Calculated properties

C12H8N4NiO2 in P21/c / r2SCAN+rVV10 / gap slope with pressure: -60.8 meV/GPa / calculated gap slope with log volume: 1.00 eV / calculated least direct gap slope with log volume: 1.00 eV / log moment slope with log volume: 0.10 / hydrostatic bulk modulus: 16.4 GPa
BaZn2Si2O7 in Cmcm / r2SCAN meta-GGA / gap slope with pressure: 24.4 meV/GPa / calculated gap slope with log volume: -2.19 eV / calculated least direct gap slope with log volume: -2.85 eV / hydrostatic bulk modulus: 89.8 GPa
BaLaNiS3 in Cmcm / r2SCAN+rVV10 / gap slope with pressure: -23.3 meV/GPa / calculated gap slope with log volume: 1.20 eV / calculated least direct gap slope with log volume: 0.96 eV / log moment slope with log volume: 0.21 / hydrostatic bulk modulus: 51.4 GPa
cubic K2SiF6 in Fm-3m / r2SCAN meta-GGA / gap slope with pressure: 220 meV/GPa / calculated gap slope with log volume: -5.43 eV / calculated least direct gap slope with log volume: -5.43 eV / hydrostatic bulk modulus: 24.7 GPa
Bi2Cu2ZrO4Se2 in I4/mmm / r2SCAN meta-GGA / gap slope with pressure: 22.9 meV/GPa / calculated gap slope with log volume: -2.56 eV / calculated least direct gap slope with log volume: -5.90 eV / hydrostatic bulk modulus: 112 GPa
Na2PdC2 in P-3m1 / r2SCAN meta-GGA / gap slope with pressure: -2.9 meV/GPa / calculated gap slope with log volume: 0.10 eV / calculated least direct gap slope with log volume: -0.06 eV / hydrostatic bulk modulus: 35.2 GPa
SrCaMnGaO5 in C2 / r2SCAN+U / gap slope with pressure: 11.5 meV/GPa / calculated gap slope with log volume: -1.52 eV / calculated least direct gap slope with log volume: -1.96 eV / log moment slope with log volume: 0.23 / hydrostatic bulk modulus: 132 GPa
C6H18SSi2 in C2/c / r2SCAN+rVV10 / gap slope with pressure: 379 meV/GPa / calculated gap slope with log volume: -2.58 eV / calculated least direct gap slope with log volume: -2.58 eV / hydrostatic bulk modulus: 6.8 GPa
ScVO2(SeO3)2 in P21/c / r2SCAN meta-GGA / gap slope with pressure: -41.2 meV/GPa / calculated gap slope with log volume: 1.57 eV / calculated least direct gap slope with log volume: 1.53 eV / hydrostatic bulk modulus: 38.2 GPa
Li2CoCl4 in P2/m / r2SCAN+U / gap slope with pressure: -27.7 meV/GPa / calculated gap slope with log volume: 0.76 eV / calculated least direct gap slope with log volume: 1.03 eV / log moment slope with log volume: 0.00 / hydrostatic bulk modulus: 27.3 GPa
C4H5ON2Br in P-1 / r2SCAN+rVV10 / gap slope with pressure: -198 meV/GPa / calculated gap slope with log volume: 2.31 eV / calculated least direct gap slope with log volume: 2.31 eV / hydrostatic bulk modulus: 11.6 GPa
Sn(PF6)F in P1 / r2SCAN+rVV10 / gap slope with pressure: -26.7 meV/GPa / calculated gap slope with log volume: 0.63 eV / calculated least direct gap slope with log volume: 0.67 eV / hydrostatic bulk modulus: 23.4 GPa
(N2H5)4(P4O12) in P-1 / r2SCAN+rVV10 / gap slope with pressure: 31.3 meV/GPa / calculated gap slope with log volume: -0.77 eV / calculated least direct gap slope with log volume: -0.77 eV / hydrostatic bulk modulus: 24.7 GPa
BaSbF7 in P-1 / r2SCAN meta-GGA / gap slope with pressure: -77.8 meV/GPa / calculated gap slope with log volume: 2.33 eV / calculated least direct gap slope with log volume: 2.32 eV / hydrostatic bulk modulus: 29.9 GPa
InAlN2 in Pna21 / r2SCAN meta-GGA / gap slope with pressure: 29.4 meV/GPa / calculated gap slope with log volume: -5.13 eV / calculated least direct gap slope with log volume: -5.13 eV / hydrostatic bulk modulus: 174 GPa
Gd3ScO6 in Cmc21 / r2SCAN meta-GGA / gap slope with pressure: -4.1 meV/GPa / calculated gap slope with log volume: 0.58 eV / calculated least direct gap slope with log volume: 0.61 eV / log moment slope with log volume: 0.02 / hydrostatic bulk modulus: 141 GPa
C16H18O3 in P21 / r2SCAN+rVV10 / gap slope with pressure: -54.9 meV/GPa / calculated gap slope with log volume: 0.79 eV / calculated least direct gap slope with log volume: 0.76 eV / hydrostatic bulk modulus: 14.4 GPa
SrAgScTe3 in P21/m / r2SCAN+rVV10 / gap slope with pressure: -44.9 meV/GPa / calculated gap slope with log volume: 1.78 eV / calculated least direct gap slope with log volume: 0.92 eV / hydrostatic bulk modulus: 39.6 GPa
InGa2F9 in P321 / r2SCAN meta-GGA / gap slope with pressure: 55.0 meV/GPa / calculated gap slope with log volume: -1.04 eV / calculated least direct gap slope with log volume: -0.40 eV / hydrostatic bulk modulus: 18.9 GPa
Eu2GeS4 in P21/m / r2SCAN meta-GGA / gap slope with pressure: -55.6 meV/GPa / calculated gap slope with log volume: 2.11 eV / calculated least direct gap slope with log volume: 1.90 eV / log moment slope with log volume: 0.01 / hydrostatic bulk modulus: 37.9 GPa
CaLaCoFeO6 in Pc / r2SCAN+U / gap slope with pressure: 14.0 meV/GPa / calculated gap slope with log volume: -2.48 eV / log moment slope with log volume: 0.39 / hydrostatic bulk modulus: 178 GPa
Li3LaBi2 in P-3m1 / r2SCAN meta-GGA / gap slope with pressure: -45.9 meV/GPa / calculated gap slope with log volume: 1.79 eV / calculated least direct gap slope with log volume: 1.47 eV / hydrostatic bulk modulus: 39.1 GPa
In2CrVO6 in R3 / r2SCAN+U / gap slope with pressure: -6.6 meV/GPa / calculated gap slope with log volume: 1.26 eV / calculated least direct gap slope with log volume: 1.44 eV / log moment slope with log volume: 0.16 / hydrostatic bulk modulus: 191 GPa
LuFeO3 orthoferrite / r2SCAN+U / gap slope with pressure: -1.9 meV/GPa / calculated gap slope with log volume: 0.36 eV / calculated least direct gap slope with log volume: 0.36 eV / log moment slope with log volume: 0.12 / hydrostatic bulk modulus: 196 GPa